Crystal & Space group & Theory & Remark & ΔE relative to P213 [meV/atom] \\
\hline
orthorhombic RuGe & Pnma & vdW-DF3-opt2 & doubtful: it includes the strain energy of another functional's geometry & 52.20 \\